Crystal & Symmetry & Case & Functional & Remark & Result & experiment \\
\hline
Ba$_3$Ag$_3$Sn & C2/m & - & r2SCAN meta-GGA & - & EFG V$_{zz}$ (Sn) 8.81 ×10²¹ V/m²; asymmetry parameter η of the Sn EFG tensor 0.80 & - \\
TiPdIn$_2$ & P4/mmm & - & r2SCAN meta-GGA & - & absorptive part of the interband relative permittivity at 3 eV 17; absorptive part of the interband relative permittivity at 5 eV 8.3 & - \\
YCoRu$_2$Ga$_4$ & R$\bar{3}$m & - & r2SCAN meta-GGA & - & bulk modulus 117 GPa & - \\
Na3In3SeS5 & P31m & at 0.5 GPa & DD-r2SCANH & - & calculated band gap 3.44 eV & - \\
Pb3SnS2Se2 & Cmmm & - & r2SCAN meta-GGA & doubtful: the gap is so narrow that the bands may be crossed or inverted & calculated lowest direct bandgap 0.047 eV & - \\
Na$_2$UO$_2$(P$_2$O$_7$) & Pna2$_1$ & point defect Vac$_{\mathrm{Na}}$, 4a position with (x, y, z) = (0.03, 0.02, 0) & r2SCAN with HSE06 band edges & further charges may be stable & free-to-bound emission linewidth at 300 K (electron capture in charge state 0) 0.75 eV & - \\
PtSeS/SnSb$_2$Te$_4$ vdW heterojunction & - & - & r2SCAN+rVV10 & - & binding energy E$_b$ 16.0 meV/Å^2; interfacial distance 3.31 Å; interface dipole Δ 0.420 eV & - \\
Ba$_4$SbAsBr$_2$ & I$\bar{4}$m2 & - & DFT (PBEsol) & - & volume per atom 38.8 Å^3/atom & - \\
Sc$_6$MgIn$_5$ & Immm & - & r2SCAN meta-GGA & - & real dielectric function ε$_1$(633 nm) -2.0; imaginary part of the dielectric function at 633 nm 23 & - \\
Ce2SCl4 & C2/c & - & HSE06 hybrid DFT & - & calculated band gap 4.12 eV & - \\
orthorhombic CaTiO$_3$(010)/orthorhombic CaSnO$_3$(010) stack & - & - & r2SCAN+rVV10 with HSE06 band edges & - & valence band offset E$_v$(film) − E$_v$(substrate) 0.280 eV; conduction band offset E$_c$(film) − E$_c$(substrate) -0.00164 eV & - \\
hexagonal gallium monosulfide & - & - & optB88-vdW & - & K$_0$ 34 GPa & bulk modulus = 37 GPa \\
hafnium(IV) sulfide (HfS$_2$) & R$\bar{3}$m & - & HSE06+SOC & - & intrinsic conductivity normalised by the relaxation time τ at 900 K 0.00026 ×10¹⁸ per Ω m s & - \\
MnVO$_3$ & P$\bar{1}$ & - & r2SCAN+U & - & rms vibrational amplitude of O in the a direction at 298 K 0.074 Å; square root of the b-axis mean-square displacement of O at 298 K 0.076 Å; rms displacement of O along c at 298 K 0.080 Å & - \\
TiNb2AlB8 & P6/mmm & - & r2SCAN meta-GGA & - & reflectance trough wavelength 490 nm; R$_{min}$ at the reflectivity dip 49 % & - \\
TaZnAl & Amm2 & - & r2SCAN meta-GGA & - & mean atoms-in-molecules (AIM) basin volume for Ta 18.0 Å3; mean atoms-in-molecules (AIM) basin volume for Zn 15.7 Å3 & - \\
Li$_9$Al$_4$ & C2/m & - & r2SCAN meta-GGA & - & formation enthalpy -0.16 eV/atom & - \\
(011)-oriented MoAlGe surface & F222 & - & r2SCAN meta-GGA & - & WF 4.44 eV & - \\
Ti5Se8 & C2/m & S substituting for Se (site 3 of 3), 1 in 16 & r2SCAN+SOC & doubtful: it includes the strain energy of another functional's geometry & substitutional energy -0.43 eV & - \\
CoThBr & P$\bar{3}$m1 & - & r2SCAN+rVV10 & - & total DOS at the Fermi energy calculated with SOC 0.15 per eV per atom & - \\
Nb$_2$VO$_5$ & P2$_1$/c & - & r2SCAN+U & - & volume per atom 11.3 Å^3/atom & - \\
α-diiron trioxide & - & - & revTPSS & - & K$_0$ 187 GPa & bulk modulus = 206.6 GPa (corundum) \\
Sc3AgGa12 & P4/mmm & - & r2SCAN meta-GGA & - & CIE L* 89; color coordinate a* -1; CIELAB yellow-blue coordinate b* 1; chroma C* 1 & - \\
Mg$_2$B$_{24}$C & P$\bar{4}$n2 & point defect Al$_{\mathrm{C}}$ & r2SCAN with HSE06 band edges & further charges may be stable & emission linewidth at 300 K for hole capture by the -1 charge state 0.38 eV & - \\
VAl$_5$ & P6$_3$22 & - & r2SCAN meta-GGA & - & average net Bader charge per V atom 0.26 e; average net Bader charge per Al atom -0.05 e & - \\
MnTiTe$_2$ & Pnnm & - & r2SCAN+rVV10 & - & formation enthalpy -0.67 eV/atom & - \\
LaRh$_2$Sn & R$\bar{3}$m & - & r2SCAN meta-GGA & - & La 5d PDOS per atom integrated over occupied states 2.0; normalized first moment of the occupied La 5d projected density of states about E$_F$ -2.50 eV; La 4f PDOS per atom integrated over occupied states 0.2; normalized first moment of the occupied La 4f projected density of states about E$_F$ -1.81 eV; Rh 4d PDOS per atom integrated over occupied states 8.5; normalized first moment of the occupied Rh 4d projected density of states about E$_F$ -2.22 eV & - \\
Sc3Ru3BP2 & P-62m & - & r2SCAN meta-GGA & - & abs(C$_Q$) for Ru 59.0 MHz; position of the highest-frequency peak in the ruthenium NQR spectrum 16.4 MHz; EFG V$_{zz}$ (B) -0.14 ×10²¹ V/m²; asymmetry parameter η of the B EFG tensor 0.00; abs(C$_Q$) for B 0.135 MHz; position of the highest-frequency peak in the boron NQR spectrum 0.068 MHz & - \\
SrGaTeO$_6$ & P$\bar{3}$1c & - & r2SCAN meta-GGA & - & volume per atom 13.9 Å^3/atom & - \\
Sr2MgTeO6 & C2/m & Te on Mg's site & r2SCAN with HSE06 band edges & further charges may be stable & free-to-bound emission linewidth at 300 K (electron capture in charge state +4) 0.58 eV & - \\
WRh$_4$Pt$_4$ & P1 & - & r2SCAN meta-GGA & - & 450 nm reflectance 72 %; 550 nm reflectance 73 %; 633 nm reflectance 73 %; 650 nm reflectance 73 % & - \\
CuIn$_5$Te$_8$ & P$\bar{4}$2m & - & r2SCAN+rVV10 & without LO-TO splitting & highest-frequency Γ mode without LO–TO splitting 191 cm-1 & - \\